When the (101) surface of Lu2Au2Sn (space group P42/mnm) (10.5 Å film) is calculated with PBEsol (remark: doubtful: this method may have relaxed the cell to another structure than the given one), the surface formation energy is 1.20 J/m².
We ran r²SCAN+rVV10 on trigonal AsCaCl₆K (space group P312, trigonal) and found that its electron effective mass m* is 1.70 m0.
We ran r2SCAN on hexagonal BaZn₄Zr (space group P6/mmm, hexagonal) and found that its mean atoms-in-molecules (AIM) charge on Ba is 1.22 e, its mean atoms-in-molecules (AIM) charge on Zr is 1.41 e and its mean atoms-in-molecules (AIM) charge on Zn is -0.66 e.
We ran HSE06 on KNb3O8 (space group P21/m) and found that its computed lowest direct bandgap is 4.28 eV, its computed band gap in the presence of spin-orbit coupling is 3.95 eV, its mass density is 4.09 g/cm³ and its energy above the lowest-energy combination of other phases is 27 meV/atom. Experiment gives KNb3O8 (Cmcm) an optical gap of 3.06 eV (solid-state synthesis, photocatalyst powder).
We ran r²SCAN+rVV10 on a-SiC₄ (density 2.629 g/cm³) (remark: a learned potential made the glass) and found that its harmonic lattice specific heat CV at 100 K is 0.151 J/g·K, its harmonic lattice specific heat CV at 150 K is 0.306 J/g·K, its harmonic lattice specific heat CV at 200 K is 0.464 J/g·K, its harmonic lattice specific heat CV at 250 K is 0.613 J/g·K, its harmonic lattice specific heat CV at room temperature is 0.746 J/g·K and its harmonic lattice specific heat CV at 400 K is 0.963 J/g·K.
We ran r²SCAN+rVV10 with HSE06 band edges on an yttrium substitutional on strontium in rock-salt SeSr (growth conditions giving the lowest defect formation energy) (remark: further charges may be stable) and found that its ΔHf (EF = E_VBM + Eg/2) is -0.93 eV.
When cubic LaRhSi (space group P2₁3, cubic) (spin-orbit: if heavy) is calculated with anisotropic Eliashberg theory in r²SCAN, the superconducting transition temperature from anisotropic Eliashberg theory in r2SCAN, including any correction for spin-orbit coupling is 0.0 K.
We ran r²SCAN+rVV10 on NaMgAs (001) [P4/nmm] on top of SiO₂ (001) [I4̄2d] and found that its shortest interatomic distance across the interface is 2.13 Å.
When monoclinic C₄H₁₁BBrF₄N (space group P2₁/m, monoclinic) is calculated with r²SCAN+rVV10, the E_hull is 107 meV/atom, the cohesive energy (E_coh) is 4.18 eV per atom and the mass density is 2.02 g/cm³.
We ran r2SCAN on Ni8Pt2Sn (space group C2/m) and found that its density of states at the Fermi energy is 1.13 per eV per atom.
We ran r2SCAN on orthorhombic Ba₂Ca₃Sr₆ (space group Immm, orthorhombic) and found that its 5d-projected local density of states at the Fermi level per eV per barium atom is 0.74, its 4d-projected local density of states at the Fermi level per eV per strontium atom is 0.76 and its 3d-projected local density of states at the Fermi level per eV per calcium atom is 0.58.
We ran r²SCAN+rVV10 on triclinic C₃H₁₅Mo₃N₃S₄ (space group P1̄, triclinic) and found that its per-atom electron population of the occupied N(2p) states is 3.8, its centroid of the occupied N 2p PDOS (E_VBM = 0) is -6.16 eV, its per-atom electron population of the occupied H(1s) states is 0.5, its centroid of the occupied H 1s PDOS (E_VBM = 0) is -5.95 eV, its per-atom electron population of the occupied Mo(4d) states is 4.7 and its centroid of the occupied Mo 4d PDOS (E_VBM = 0) is -1.79 eV.
When cubic AuInLiY (space group F4̄3m, cubic) is calculated with LDA, the atomic volume is 18.7 Å³/atom.
We ran HSE06 on rhombohedral AsGa₄In₃P₆ (space group R3m, rhombohedral) (-3% equibiaxial strain in (0001)) and found that its strain perpendicular to the (0001) plane is 1.537 %.
We ran r2SCAN on CuMg3O4 (space group Pm-3m) and found that its magnetic moment per atom is 0.00 μ_B/atom.
We ran OFR2 on rhombohedral Ge₃Si₁₀Sn (space group R3m, rhombohedral) (+2% equibiaxial strain in (0001)) and found that its mean density of states in a window of roughly ±0.4 eV centred on EF is 0.069 states/eV per atom.
When rhombohedral BBe₂F₂O₃Tl (space group R32, rhombohedral) is calculated with r2SCAN (remark: signs depend on the cell's orientation), the electronic part of the linear electro-optic coefficient r11 is -0.40 pm/V and the electronic part of the linear electro-optic coefficient r41 is 0.00 pm/V.
We ran r2SCAN on trigonal GeMgO₆W (space group P3̄1c, trigonal) and found that its E_hull is 127 meV/atom, its cohesive energy (E_coh) is 5.65 eV per atom, its mass density is 6.47 g/cm³ and its DFT+SOC formation energy is -2.243 eV per atom.
When a (001) slab of tetragonal Ca₃Hg₂ (space group P4/mbm, tetragonal) is calculated with r2SCAN, the surface formation energy is 0.64 J/m².
When a defect pair of a calcium substitutional on hafnium and a lutetium substitutional on hafnium in monoclinic HfO₂ (space group P2₁/c, monoclinic) is calculated with PBE0 (remark: the host may rearrange around Ca_Hf–Lu_Hf(+1); the host may rearrange around Ca_Hf–Lu_Hf(0)), the (+1/0) thermodynamic transition level above the valence band edge is 0.70 eV.
When a neutral missing manganese atom in monoclinic MnS₄Sb₂ (2a site (0, 0, 0), Mn-rich conditions) is calculated with r²SCAN+rVV10, the defect formation energy is 2.47 eV.
When cubic Au₃Cd (space group Pm3̄m, cubic) is calculated with r2SCAN, the compression modulus is 132 GPa.
We ran r²SCAN + SOC on Ba4Sn2O (space group P21/m) (remark: The undoped crystal's own electrons and holes change the coefficient by 10 μV/K or more up to 10²⁰ per cm³ at 300 K, up to 10²⁰ at 600 K and up to 10²⁰ at 900 K, and the second set's often at heavier doping and lower temperature too. Those values, of which some even have their sign reversed, hang on the overlap, and on giving electrons and holes the same relaxation time. r2SCAN can close a real gap. HSE06 gives these bands no gap) and found that its thermopower S (undoped, T = 300 K) is -17 μV/K, its thermopower S (undoped, T = 600 K) is -20 μV/K and its thermopower S (undoped, T = 900 K) is -22 μV/K.
We ran r²SCAN+rVV10 on a Fe (110) coating on baddeleyite-structured HfO₂ (1̄11) (remark: this method failed a lab check: a work of adhesion's change between two substrates) and found that its work of separation W_sep is 1.69 J/m², its work of adhesion Wad (at most 2γ_metal) is 1.69 J/m² and its wetting angle θ is 114 degrees.
When monoclinic GdO₆Pb₂Sb (space group C2/m, monoclinic) is calculated with r2SCAN, the modulus of the Gd atomic spin moment with SO coupling is 6.81 μ_B and the spin contribution to the total magnetic moment with SOC is 6.97 μB per formula unit.
We ran r²SCAN + SOC on LaMg3As3 (space group P63/mmc) and found that its r2SCAN Eg w/ SOC is 1.00 eV.
We ran r²SCAN+rVV10 on the (100) surface of BaAgScTe3 (space group P21/m) (ending in Ag over Te) and found that its computed E_gap at the surface is 0.57 eV.
We ran r²SCAN+rVV10 on ZnS (110) [F4̄3m] on top of AlP (110) [F4̄3m] and found that its work of separation W_sep is 1.86 J/m², its shortest interatomic distance across the interface is 2.32 Å and its interface dipole is -0.149 eV.
When orthorhombic Al₂As₆Sr₅ (space group Pbam, orthorhombic) is calculated with r²SCAN+rVV10, the r.m.s. amplitude of vibration of strontium parallel to the a axis at 298 K is 0.095 Å, the r.m.s. amplitude of vibration of strontium parallel to the b axis at 298 K is 0.099 Å, the r.m.s. amplitude of thermal vibration of Sr along the c-axis at T = 298 K is 0.099 Å, the r.m.s. amplitude of vibration of aluminum parallel to the a axis at 298 K is 0.096 Å, the r.m.s. amplitude of vibration of aluminum parallel to the b axis at 298 K is 0.099 Å and the r.m.s. amplitude of thermal vibration of Al along the c-axis at T = 298 K is 0.090 Å.
We ran r²SCAN+rVV10 on a-Te₀.₅₆Ge₀.₃₇Se₀.₀₇ (remark: a learned potential made the glass; its conductivities tend to be high) and found that its minimum thermal conductivity at room temperature (Cahill-Pohl model) is 0.27 W/m·K, its high-T Cahill-Watson-Pohl minimum thermal conductivity is 0.28 W/m·K, its speed of sound (longitudinal) is 2.40 km s⁻¹ and its shear wave speed is 1.33 km s⁻¹.
We ran r²SCAN+rVV10 on a CuAu (101) coating on NbO (110) and found that its work of separation W_sep is 2.43 J/m², its work of adhesion Wad (at most 2γ_metal) is 2.43 J/m², its wetting angle θ is 43 degrees and its equilibrium interface separation deq is 2.10 Å.
When orthorhombic Ca₂PbPd₂ (space group Immm, orthorhombic) (non-spin-polarized) is calculated with r2SCAN, the mass density is 7.08 g/cm³, the cohesive energy (E_coh) is 3.75 eV per atom and the electronic DOS g(EF) is 0.455 per eV per atom.